Calculated properties

We ran G0W0 from r2SCAN on calcite-type VBO<sub>3</sub> (start: r²SCAN) and found that its splitting of the conduction edge between the spins by G0W0 from r2SCAN is 1.33 eV and its splitting of the valence edge between the spins by G0W0 from r2SCAN is 2.98 eV.